Simulation summary

At the r2SCAN level, IrPtZn<sub>6</sub> [Fmmm] shows an energy above hull of 103 meV/atom, a cohesive energy of 2.96 eV/atom, a states at Fermi level of 0.31 per eV per atom, an unenhanced Sommerfeld coefficient of 5.92 mJ/(mol K²), a density of 11.53 g/cm³ and a formation energy with spin-orbit coupling of -0.241 eV/atom. At the r2SCAN+rVV10 level, AgZn<sub>2</sub>GaTe<sub>4</sub> [I-42m] shows an isochoric heat capacity (50 K) of 88.8 J/(mol K), an isochoric heat capacity (100 K) of 150.4 J/(mol K), an isochoric heat capacity (200 K) of 184.8 J/(mol K), an isochoric heat capacity (298 K) of 192.8 J/(mol K), an isochoric heat capacity (600 K) of 197.6 J/(mol K) and an isochoric heat capacity (1000 K) of 199.2 J/(mol K). At the PET-OMAD-S (machine-learned potential) level, RhPSe [P2<sub>1</sub>3] shows a lowest optical phonon at the zone centre (negative if imaginary) of 135.0 cm⁻¹, a mean linear thermal expansion coefficient at 300 K of 7.900 10⁻⁶/K, a mean Grüneisen parameter at 300 K of 1.574, a heat capacity at constant pressure at 300 K of 66.78 J/(mol K) and an entropy at 298.15 K of 73.02 J/(mol K). According to r2SCAN, K<sub>2</sub>NaCdF<sub>6</sub> [P2<sub>1</sub>/c] has an energy above hull of 11 meV/atom, a cohesive energy of 3.46 eV/atom, a states at Fermi level of 0.72 per eV per atom, an unenhanced Sommerfeld coefficient of 16.9 mJ/(mol K²) and a density of 3.47 g/cm³. According to PBEsol+DMFT, Zr3Co2PdAl3 [P-62m] has an electronic heat capacity coefficient γ of 12.519 mJ/(mol K²). According to r2SCAN, CoU<sub>2</sub>S<sub>5</sub> [C2/c] has an isochoric heat capacity (50 K) of 55.2 J/(mol K), an isochoric heat capacity (100 K) of 116.0 J/(mol K), an isochoric heat capacity (200 K) of 168.8 J/(mol K), an isochoric heat capacity (298 K) of 184.8 J/(mol K), an isochoric heat capacity (600 K) of 196.0 J/(mol K) and an isochoric heat capacity (1000 K) of 198.4 J/(mol K). At the r2SCAN+rVV10 level, amorphous silicon-boron-nitrogen-hydrogen (36 at.% Si, 21 at.% B, 16 at.% N and 27 at.% H, density 2.011 g/cm³) (remark: a learned potential made the glass) shows a vibrational entropy at 300 K of 1.42 k_B per atom and a zero-point energy of 135 meV/atom. According to r2SCAN, Pt<sub>2</sub>B [Pnma] has an energy above hull of 70 meV/atom, a cohesive energy of 6.07 eV/atom, a states at Fermi level of 0.31 per eV per atom, an unenhanced Sommerfeld coefficient of 2.19 mJ/(mol K²), a density of 16.53 g/cm³ and a formation energy with spin-orbit coupling of -0.175 eV/atom. At the r2SCAN level, HfZr<sub>7</sub> [Immm] shows an energy above hull of 37 meV/atom, a cohesive energy of 5.75 eV/atom, a states at Fermi level of 1.01 per eV per atom, an unenhanced Sommerfeld coefficient of 19.12 mJ/(mol K²), a density of 7.34 g/cm³ and a formation energy with spin-orbit coupling of 0.024 eV/atom. According to PBEsol+DMFT, Ti<sub>2</sub>SiGe [Pmc2<sub>1</sub>] has an electronic heat capacity coefficient γ of 2.292 mJ/(mol K²). At the r2SCAN level, Yb<sub>7</sub>Co<sub>4</sub>InGe<sub>12</sub> [P4/m] shows an energy above hull of 0.0 meV/atom, a cohesive energy of 3.99 eV/atom, a states at Fermi level of 0.80 per eV per atom, an unenhanced Sommerfeld coefficient of 45.1 mJ/(mol K²), a density of 9.12 g/cm³ and a formation energy with spin-orbit coupling of -0.589 eV/atom. According to r2SCAN+rVV10, harmonic, SrIn<sub>2</sub>As<sub>2</sub> [P6<sub>3</sub>/mmc] has a highest phonon by r2SCAN with dispersion forces of 218 cm⁻¹, a vibrational entropy at 298 K by r2SCAN with dispersion forces of 198.5 J/(mol K), a frequency of the most imaginary phonon by r2SCAN with dispersion forces (negative, or 0 if there is none) of 0 cm⁻¹, a root-mean-square displacement of In along one axis at 0 K by r2SCAN of 0.0409 Å, a mean force constant of In by r2SCAN of 107 N/m and a root-mean-square displacement of In along one axis at 298 K by r2SCAN with dispersion forces of 0.1022 Å. At the r2SCAN level, Sr<sub>2</sub>PdCuP<sub>2</sub> [P-6m2] shows an energy above hull of 0.0 meV/atom, a cohesive energy of 4.10 eV/atom, a states at Fermi level of 0.19 per eV per atom, an unenhanced Sommerfeld coefficient of 2.76 mJ/(mol K²) and a density of 5.26 g/cm³. At the r2SCAN level, TaV5Mo4 [P4/mmm] shows an energy above hull of 43 meV/atom, a cohesive energy of 5.49 eV/atom, a states at Fermi level of 0.94 per eV per atom, an unenhanced Sommerfeld coefficient of 22.1 mJ/(mol K²), a density of 9.35 g/cm³ and a formation energy with spin-orbit coupling of -0.104 eV/atom. According to r2SCAN, K<sub>3</sub>B<sub>6</sub>O<sub>10</sub>Br [R3m] has an isochoric heat capacity (50 K) of 66 J/(mol K), an isochoric heat capacity (100 K) of 134 J/(mol K), an isochoric heat capacity (200 K) of 222 J/(mol K), an isochoric heat capacity (298 K) of 290 J/(mol K), an isochoric heat capacity (600 K) of 408 J/(mol K) and an isochoric heat capacity (1000 K) of 460 J/(mol K). According to r2SCAN, CaCu<sub>3</sub>Ir<sub>4</sub>O<sub>12</sub> [Im-3] has an energy above hull of 61 meV/atom, a cohesive energy of 4.89 eV/atom, a states at Fermi level of 0.34 per eV per atom, an unenhanced Sommerfeld coefficient of 16.0 mJ/(mol K²), a density of 9.54 g/cm³ and a formation energy with spin-orbit coupling of -1.095 eV/atom.